DFT results

| crystal | space group | case | functional | remark | result |
|---|---|---|---|---|---|
| SmRbTe2 | R-3m, rhombohedral | T = 300 K | r2SCAN+rVV10 | - | median free path (heat carriers) 16 nm; median speed (heat carriers) 1.5 km/s; median lifetime (heat carriers) 10 ps |
| IrLa6O12 | R-3, rhombohedral | - | AM05 | - | net moment 0.16 μB per atom |
| Co3W | I4/mmm, tetragonal | (1 0 0) surface, slab thickness = 7.1 Å | DFT (PBEsol) | - | net moment 0.36 μB per atom |
| VInZnF6 | C2, monoclinic | - | r2SCAN+U | without LO-TO splitting | top optical phonon 502 cm⁻¹ |
| CrKFr2F6 | Fm-3m, cubic | - | r2SCAN+U | - | mean electron mass 5.00 electron masses |
| PtGe2 | Pnnm, orthorhombic | - | r2SCAN meta-GGA | - | field gradient Vzz (Ge) 9.90 ×10²¹ V/m²; field gradient's asymmetry (Ge) 0.67; quadrupole coupling size (Ge) 46.9 MHz; highest NQR line (Ge) 7.53 MHz |
| non-crystalline O-In-Ga-Zn (14.3 at.% In, 14.3 at.% Ga and 14.3 at.% Zn, balance O) | - | B_Ga defect, ⟨…⟩ over sites | HSE06 hybrid DFT | this method missed its lab check; a learned potential made the glass; only 3 of 6 sites gave a value | vertical level above valence band (charge +1 to 0) 2.07 eV; vertical level below conduction band (charge +1 to 0) 0.62 eV |
| TaAg3S4 | P-43m, cubic | - | r2SCAN meta-GGA | signs depend on the cell's orientation | second-harmonic coefficient (d14) -2.84 pm/V |
| Zr2AuCu | I4/mmm | - | HSE06 hybrid DFT | - | volume 18.5 Å³ per atom |
| Li3AlSb2 | Ibam | - | r2SCAN meta-GGA | - | energy of formation -0.57 eV per atom |
| Cu2AgNaF8 | I-4, tetragonal | - | r2SCAN+U | - | mean Bader charge (Na) 0.92 e; mean Bader charge (Ag) 1.28 e; mean Bader charge (Cu) 1.50 e; mean Bader charge (F) -0.65 e |
| Mg2Cs3Cl7 | I4/mmm, tetragonal | conduction-band electrons | HSE06 with spin–orbit coupling | - | Seebeck coefficient at 900 K (doping 1e+18 per cm³) -532 μV/K; Seebeck coefficient at 900 K (doping 1e+19 per cm³) -336 μV/K; Seebeck coefficient at 900 K (doping 1e+20 per cm³) -151 μV/K |
| Sn4Si | P-1 | - | r2SCAN meta-GGA | - | energy of formation 0.07 eV per atom |
| CrMnCoGa | F-43m | - | r2SCAN meta-GGA | - | states at the Fermi level per eV per atom of its element (Cr 3d) 0.43; states at the Fermi level per eV per atom of its element (Mn 3d) 0.25; states at the Fermi level per eV per atom of its element (Co 3d) 0.34; states at the Fermi level per eV per atom of its element (Ga 4s) 0.028; states at the Fermi level per eV per atom of its element (Ga 4p) 0.23 |
| 2H-MoS2 | P63/mmc | O on S's site next to Se on S's site | HSE06 hybrid DFT | - | binding energy (positive if they attract) (Fermi level at the valence band's top) 0.02 eV; binding energy (positive if they attract) (Fermi level at mid-gap) 0.02 eV; binding energy (positive if they attract) (Fermi level at the conduction band's bottom) 0.02 eV; binding energy (positive if they attract) (between neutral defects) 0.02 eV |
| Hf3Sb | I-4, tetragonal | (1 1 0) surface, slab thickness = 15.7 Å | DFT (PBEsol) | - | work function 3.64 eV |
| SnTeS4 | P2/m, monoclinic | - | r2SCAN+rVV10 shifted to the HSE06 gap | - | refractive index at 589 nm (at 24° from c) 3.68; refractive index at 589 nm (at 24° from a) 3.94; refractive index at 589 nm (along b) 4.88 |
| Ag3KRb2P2 | R-3m, rhombohedral | - | HSE06 hybrid DFT | - | calculated least direct gap 2.02 eV; calculated band gap with spin-orbit coupling 1.99 eV |
| In4Sn3O12 | P1 | interstitial In, in the growth that favours it most | r2SCAN with HSE06 band edges | further charges may be stable | formation energy with Fermi level at valence band top (charge +3) -4.57 eV; formation energy with Fermi level at valence band top (charge +2) -1.91 eV; formation energy with Fermi level at valence band top (charge 0) 3.54 eV |
| PBr5 | Pbcm, orthorhombic | - | r2SCAN+rVV10 | - | bulk over shear modulus 2.49; longitudinal sound speed 2.10 km/s; transverse sound speed 1.08 km/s; mean sound speed 1.21 km/s; Debye temperature 112 K; minimum lattice thermal conductivity 0.23 W/(m K) |
| ordered ZnTe0.5Se0.5 | P-4m2, tetragonal | - | r2SCAN+rVV10 | - | elastic constant (C11) 103 GPa; elastic constant (C12) 27.4 GPa; elastic constant (C13) 47.6 GPa; elastic constant (C33) 81.0 GPa; elastic constant (C44) 36.5 GPa; elastic constant (C66) 17.2 GPa |
| F-43m CdSe(100) on I-42d CuInTe2(001), fit 2 | - | - | r2SCAN+rVV10 | not checked against measurements | valence offset (film less substrate) -1.30 eV; conduction offset (film less substrate) -0.67 eV |
| calcite-type ScBO3 | - | Cl_O defect, at the allowed chemical potentials that minimize its formation energy | r2SCAN with HSE06 band edges | further charges may be stable | formation energy with Fermi level in mid gap 1.86 eV |
| Sc2Ba3O7 | I4/mmm, tetragonal | - | r2SCAN meta-GGA | doubtful: a missing or small moment may come from starting with too little spin, or none | density of states within about 0.4 eV of the Fermi level 0.939 states/eV per atom |
| In3Rh2Ni | P-3m1, trigonal | - | r2SCAN meta-GGA | - | mean Bader charge (Ni) -0.24 e; mean Bader charge (Rh) -0.76 e; mean Bader charge (In) 0.59 e |
| GaIr2BaB | I4mm, tetragonal | - | r2SCAN meta-GGA | - | unscreened plasma energy of free electrons 1.69 eV; least unscreened plasma energy over polarisations 1.36 eV; lowest plasmon 12.41 eV; sunlight absorbed by an opaque piece 56 %; daylight through a 10 nm film 36 %; width of hyperbolic range 0.00 eV |
| AgPd(IO3)3 | P-1 | - | r2SCAN meta-GGA | - | elastic constant (C11) 32.5 GPa; elastic constant (C12) 21.0 GPa; elastic constant (C13) 24.6 GPa; elastic constant (C22) 35.0 GPa; elastic constant (C23) 22.0 GPa; elastic constant (C33) 58.7 GPa |
| SrAgScS3 | P21/m | - | HSE06 with spin–orbit coupling | - | undoped Seebeck coefficient (900 K) -281 μV/K |
| InRhO3 | Pnma | - | r2SCAN meta-GGA | - | electron Frohlich coupling 0.892; electron polaron binding 30 meV; electron polaron mass 0.47 m_e; hole Frohlich coupling 2.03; hole polaron binding 69 meV; hole polaron mass 2.9 m_e |
| Pa3CeRb4O12 | Im-3m, cubic | - | r2SCAN meta-GGA | - | plasma frequency 2.00 eV; rms Fermi velocity 2.61 ×10⁵ m/s; resistivity times mean free path 35.3 ×10⁻¹⁶ Ω m² |
| Y2Ag3BiSe6 | C2/m | - | r2SCAN meta-GGA | - | nearest neighbours (Ag–Se) 2.85 Å; nearest neighbours (Y–Se) 2.88 Å; nearest neighbours (Bi–Se) 2.93 Å |
| In2GaBP4 | Pm, monoclinic | - | DFT-LDA | - | calculated band gap 0.33 eV |